Calculated properties

Task: estimate the r2SCAN+rVV10 result for Cs2Ag2PaTe4 [C2/m] (at 300 K).
Answer: cubic force at classical thermal amplitudes (% of harmonic) 25, percentage of the inverse lifetime of heat-carrying phonons due to four-phonon collisions 23 and percentage contribution of tunneling to thermal conductivity 16

Q: What does r²SCAN give for Na4Li5(BO3)3 [C2/c, monoclinic] (evaluated at temperature T = 300 K)?
A: The cubic force at classical thermal amplitudes (% of harmonic) is 16 and the percentage contribution of tunneling to thermal conductivity is 46.